Formula	Space group	Theory	Result
Sr2MgCu	P4mm	PET-OMAD-S (machine-learned potential)	volume of the conventional unit cell (Z = 1) 121.5 Å³
Cu2MgSiTeSe3	Cm	DFT (r2SCAN)	volume of the conventional unit cell (16 atoms) 372.8 Å³
Ti2Ge3C5	P3m1	DFT (PBEsol)	volume of the conventional unit cell 122.9 Å³; number of atoms in the cell 10; volume per atom 12.29 Å³
P	R-3m	optB86b-vdW	volume of the conventional unit cell (hexagonal axes) 432.8 Å³; number of atoms in the cell 27; volume per atom 16.03 Å³
SrKSb	Pnma, no. 62	DFT (PBE)	volume of the conventional unit cell (12 atoms) 488.5 Å³
Ca₅BaAs₄	C2/m, no. 12	r2SCAN+rVV10	volume of the conventional unit cell 613.4 Å³; number of formula units Z 2
AgPd₃Ba₂	P6₃/mmc, no. 194	DFT (r2SCAN)	volume of the conventional unit cell (12 atoms) 270.8 Å³
C₁₂H₁₇IO₃	P2₁, no. 4	r2SCAN+rVV10	volume of the conventional unit cell (66 atoms) 634.9 Å³; volume per atom 9.620 Å³
L12 scandium trialuminide	-	DFT-LDA	volume of the conventional unit cell (4 atoms) 65.65 Å³; volume per atom 16.41 Å³
Fe₂ScY₄Mg	R3̄m, no. 166	SevenNet-l3i5 (machine-learned potential)	volume of the conventional unit cell (hexagonal axes) 564.5 Å³; number of formula units Z 3
HgBiO₂Cl	P2₁/m, no. 11	r2SCAN+D4	volume of the conventional unit cell (10 atoms) 194.8 Å³
Ba2Zn2Se3S	C2/m	hybrid DFT (HSE06)	volume of the conventional unit cell 1110 Å³; number of formula units Z 4